Simulation summary

ScRhP in Pnma; GGA-PBE; cell volume V (12 atoms): 183.1 Å³
Ga2PN in #115; PET-OMAD-S (machine-learned potential); unit-cell volume: 61.41 Å³; number of formula units Z: 1
GeCl2 in Fdd2; rev-vdW-DF2; volume of the conventional unit cell (24 atoms): 650.6 Å³; volume per atom: 27.11 Å³
In2S3 (indium sulfide) in #9; r²SCAN; unit cell volume (Z = 4): 526.9 Å³
Y3PdCu2 in P4/mmm; r²SCAN; volume of the conventional unit cell (6 atoms): 125.9 Å³
Al2GaB2P5 in #8; MS1; unit cell volume (20 atoms): 332.3 Å³
MgAl intermetallic in #123; DFT-LDA; volume of the conventional unit cell: 37.43 Å³; number of formula units Z: 1
Nb2Pd8In intermetallic in #12; r²SCAN; cell volume: 348.3 Å³; number of atoms in the cell: 22
half-Heusler YPdBi in F-43m; BLYP; volume of the unit cell (12 atoms): 321.4 Å³
TaN2 in C2/m; r²SCAN; cell volume: 121.0 Å³; number of atoms in the cell: 12; volume per atom: 10.08 Å³
CsPt6Te2 (cesium platinum telluride) in #69; r²SCAN+rVV10; unit-cell volume (36 atoms): 814.7 Å³
Na6MgBr8 (sodium magnesium bromide) in #225; r²SCAN; conventional cell volume (60 atoms): 1638 Å³
AgAuNi10 intermetallic in #12; PET-OMat-S (machine-learned potential); volume of the conventional unit cell: 286.3 Å³; number of formula units Z: 2
GaB2P3 in I-4m2; PET-MAD-S 1.6 (machine-learned potential); unit cell volume: 170.3 Å³; number of atoms in the cell: 12
CuReO4 (copper rhenium oxide) in #173; r²SCAN; volume of the unit cell: 289.8 Å³; number of formula units Z: 2; volume per atom: 24.15 Å³
Rb2TeCl4Br2 in I4/mmm; vdW-DF3-opt1; cell volume: 544.9 Å³; number of formula units Z: 2